First-principles data

| crystal | symmetry | functional | remark | highest optical phonon frequency at Γ [cm-1] |
|---|---|---|---|---|
| MoSi3C4 | P3m1 | GFN1-xTB (tight binding) | without LO-TO splitting | 770 |
| HgHfF6 | I4/m | r2SCAN | without LO-TO splitting | 642 |